According to HSE06, BZT (barium zinc tantalate) has a volume of 13.7 Å^3/atom. At the r2SCAN level, Cd3Fe(SO4)4 (Pm) shows a crystal density of 4.47 g/cm3 and a cohesive energy of 4.22 eV atom⁻¹. According to PET-OMAD-S (machine-learned potential), Mo3W (Fm-3m) has a volume of 15.4 Å^3/atom. According to PBE+D3(BJ), an atomically thin sheet of monoclinic Ga2TeSe (Cm, No. 8) (2 ML) has a cleavage energy Ecl of 0.34 J m-2. At the rev-vdW-DF2 level, orthorhombic K4H3(OH) (Fmm2, No. 42) shows a ΔEf of -0.65 eV atom⁻¹. At the r2SCAN level, orthorhombic barium perchlorate (Fddd, No. 70) (remark: without LO-TO splitting) shows a highest optical phonon frequency at Γ of 1177 cm^-1. At the PBEsol level, L21 ZrPd2Al shows a wavenumber of the lowest-lying optical phonon at the Brillouin zone centre (negative if imaginary) of 69.95 cm^-1. According to GW (G0W0 from PBEsol), cubic ScPtSb (F-43m, No. 216) (in the ScNiSb lattice) has a calculated lowest direct bandgap of 2.089 eV.